HSE run on AcGaO3 (space group Cmcm, orthorhombic) finished: unit-cell volume (20 atoms) = 320.6 Å³
r²SCAN run on Pt5Ga (space group Cmmm, orthorhombic) finished: unit-cell volume = 180.7 Å³, number of atoms in the cell = 12, volume per atom = 15.06 Å³